Calculated properties

Compound & Space group & Method & Result \\
\hline
NiPt$_7$ & Fm$\bar{3}$m, No. 225 & DFT (r2SCAN) & conventional cell volume 475.5 Å³; number of formula units Z 4 \\
Mg$_2$PtAg & Fm$\bar{3}$m, No. 225 & DFT (PBEsol) & conventional cell volume 262.1 Å³; number of atoms in the cell 16 \\